Calculated properties

We ran DD-RSH-CAM on V$_{O}$ in BaSbO(BO$_{3}$) [Pnma, #62] (multiplicity 4, Wyckoff letter c, fractional position 0.41, 0.25, 0.58) (remark: further charges may be stable) and found that its transition level ε(0/2+) measured from the VBM is 3.43 eV and its transition level ε(0/2+) measured down from the CBM is 2.66 eV.

We ran DFT (r2SCAN) on 4H-Cu and found that its T$_{c}$ using a Morel–Anderson pseudopotential μ* of 0.10 is 0.00 K and its T$_{c}$ using a Morel–Anderson pseudopotential μ* of 0.16 is 0.00 K.

When Ti2Pt2GeC [R3m] is calculated with DFT (LDA), the lowest optical phonon frequency at Γ (imaginary shown as negative) is 62.65 1/cm.

When valence-band holes in α-Zn$_{3}$(BO$_{3}$)(PO$_{4}$) is calculated with r2SCAN + SOC, the peak relaxation-time-normalized power factor at 300 K is 15 ×10¹⁰ W/(m K² s), the peak relaxation-time-normalized power factor at 600 K is 17 ×10¹⁰ W/(m K² s) and the peak relaxation-time-normalized power factor at 900 K is 17 ×10¹⁰ W/(m K² s).

We ran GFN1-xTB (tight binding) on γ-CuI and found that its bulk modulus B is 53 GPa. In the lab, CuI (F-43m) shows a bulk modulus of 35.5 GPa.

When Sr$_{3}$Al$_{2}$ZrO$_{9}$ (strontium aluminum zirconium oxide) [P$\bar{3}$m1, #164] is calculated with DFT (r2SCAN), the molecular-field ordering temperature is 341 K, the asymptotic Curie temperature is 341 K and the total magnon bandwidth W$_{mag}$ is 516 meV.

We ran DFT (r2SCAN) on the 119Sn nuclear gamma resonance (NGR) spectrum of Sc$_{2}$Ti$_{4}$Sn$_{3}$N$_{3}$ (scandium titanium tin nitride) [C2/c, #15] and found that its ⟨δ⟩ relative to CaSnO$_{3}$ or SnO$_{2}$ is 2.04 mm/s.

We ran DFT (r2SCAN) on Ra3Y2MoO9 [P-3m1] and found that its electron effective mass for density of states calculations is 3.5 m0, its conduction-band effective DOS at 300 K is 1.7e+20 cm^-3, its energy separation to the next conduction band is 0.12 eV, its hole mass is 3.4 m0, its DOS effective mass m*$_{DOS}$ (holes) is 6.7 m0 and its valence-band effective DOS at 300 K is 4.4e+20 cm^-3.

We ran DFT (r2SCAN) on La$_{3}$Ni$_{2}$Ge$_{4}$ (lanthanum nickel germanide) [C2/m, #12] and found that its average Bader volume of La is 22.6 Å^3, its average Bader volume of Ni is 18.1 Å^3 and its average Bader volume of Ge is 23.7 Å^3.

We ran DFT (r2SCAN) on SrVSeO$_{6}$ [P$\bar{3}$1c, #163] (at T = 300 K) and found that its lattice thermal conductivity (κ$_{l}$) along [100] is 5.0 W/mK, its κ$_{ph}$ ∥ b is 5.0 W/mK and its phonon thermal conductivity parallel to c is 3.3 W/mK.

When Ca$_{4}$P$_{2}$O [I4/mmm, #139] is calculated with r2SCAN+rVV10, the E$_{f}$ is -1.9 eV atom⁻¹.

When Sc$_{2}$MgO (scandium magnesium oxide) [R$\bar{3}$m, #166] is calculated with r2SCAN+rVV10, the G is 43 GPa and the Young's modulus is 109 GPa.

We ran DFT (r2SCAN) on Co$_{2}$B (cobalt boride) [I4/mcm, #140] (at T = 600 K) and found that its 3rd-order/2nd-order force ratio in percent for thermal displacements with classical statistics is 20, its 4ph percentage of the scattering rate of heat-carrying modes is 19 and its wave-like tunneling share of κ$_{L}$ in percent is 4.

We ran r2SCAN+rVV10 on 3R-ZrCl$_{2}$ and found that its valence-band hole effective mass within the ab plane is 0.47 m0.

We ran DFT (r2SCAN) on the (100) facet of CoPS [Pca2$_{1}$, #29] (10.7 Å thick) and found that its CBM depth below vacuum is 5.0 eV.

When K$_{3}$V$_{2}$Cl$_{7}$ (potassium vanadium chloride) [I4/mmm, #139] is calculated with r2SCAN+U+rVV10, the formation energy relative to the convex hull is 29 meV per atom and the density is 2.54 g/cc.